Mg5S3Te2 (I-4m2, no. 119)
functional: rVV10
cell volume V: 540.5 Å³
number of formula units Z: 2

MnBiSbO6 (P312, no. 149)
functional: rMS-RPBEl
cell volume V: 118.9 Å³
number of formula units Z: 1
volume per atom: 13.21 Å³

SiCl3 (C2/m)
functional: r²SCAN+D3(BJ)
volume of the conventional unit cell (Z = 4): 452.1 Å³

NOBr3 (P2_1/m, no. 11)
functional: r²SCAN+D4
unit cell volume: 280.5 Å³
number of atoms in the cell: 10

lacunar spinel GaV4Se8 (F-43m, no. 216)
functional: r2SCAN
cell volume V: 1062 Å³
number of atoms in the cell: 52

RbCaBr2Cl (P4/mbm, no. 127)
functional: r²SCAN+rVV10
cell volume V (Z = 2): 333.3 Å³

FeSi-type manganese monosilicide
functional: r²SCAN+rVV10
unit cell volume: 94.00 Å³
number of atoms in the cell: 8

La3BiSe3 (C2/m, no. 12)
functional: PBEsol
unit cell volume (Z = 4): 991.6 Å³

Hf2NbO6Br (P1)
functional: r²SCAN+rVV10
unit-cell volume: 305.4 Å³
number of atoms in the cell: 20

Cu3Ta7O19 (P6_3/m, no. 176)
functional: r2SCAN
unit cell volume (58 atoms): 679.2 Å³

ScVZn2 (P4/mmm, no. 123)
functional: PBEsol
cell volume V (4 atoms): 62.82 Å³
volume per atom: 15.70 Å³

Pd7Te (Fm-3m, no. 225)
functional: r2SCAN
volume of the unit cell (Z = 4): 501.4 Å³

ZnCd5Se3Te3 (Pm, no. 6)
functional: WC
unit cell volume (Z = 1): 356.3 Å³

Pt3Ag (P-6m2, no. 187)
functional: HSE06
unit cell volume (Z = 1): 62.48 Å³

Na2LaAg(BO3)2 (P21/c)
functional: HSE06
cell volume (Z = 4): 626.4 Å³

sphalerite-type cadmium selenide
functional: bond-order (force field)
unit cell volume: 220.8 Å³
number of formula units Z: 4

AgLiS (Pnma, no. 62)
functional: PET-OMAD-S (machine-learned potential)
conventional cell volume: 213.9 Å³
number of formula units Z: 4

W2Nb2Se7Te (Pm, no. 6)
functional: PBE+D3(BJ)
volume of the unit cell: 251.4 Å³
number of formula units Z: 1
volume per atom: 20.95 Å³

HfZrSSe3 (Cm)
functional: PET-MAD-S 1.6+D3(BJ) (machine-learned potential)
unit cell volume: 296.3 Å³
number of formula units Z: 2

Nb4InGaC2 (P-6m2, no. 187)
functional: r2SCAN
conventional cell volume (8 atoms): 121.0 Å³

HgCdTe2 (R-3m)
functional: PET-MAD-S 1.6 (machine-learned potential)
cell volume (hexagonal axes): 341.3 Å³
number of atoms in the cell: 12
volume per atom: 28.44 Å³

BaHfAs2 (R-3m, no. 166)
functional: PBEsol
cell volume V (hexagonal axes, 12 atoms): 306.6 Å³
volume per atom: 25.55 Å³

NaInSe2 (I-42d, no. 122)
functional: TM
remark: doubtful: it relaxed to a cell whose proportions differ from the given one's by over 8%
volume of the conventional unit cell: 462.7 Å³
number of formula units Z: 4
volume per atom: 28.92 Å³

KNbSe2 (P6_3/mmc, no. 194)
functional: r²SCAN+rVV10
unit cell volume: 181.0 Å³
number of formula units Z: 2